BaGe2As2 (space group P42mc), temperature: 300, bands: hse06, carriers: electrons, doping: 19
functional: AMSET without the carriers' screening of phonons (r²SCAN's bands fitted to HSE06's, with spin-orbit coupling)
Seebeck coefficient with 10¹⁹ electrons per cm³ at 300 K by AMSET: -258 μV/K
peak power factor with electrons at 300 K by AMSET: 14.0 μW/(cm K²)
peak power factor with electrons at 300 K by AMSET along the best axis: 17.3 μW/(cm K²)
ratio of the best axis's peak power factor with electrons at 300 K by AMSET to the worst axis's at that doping: 2.3
peak figure of merit with electrons at 300 K for an assumed lattice: 0.33